DFT results

Q: What does RPA@r2SCAN give for tetragonal TaVRh2 (No. 123)?
A: The energy of mixing from VRh and TaRh in the P4/mmm structure is -8.575 meV/atom.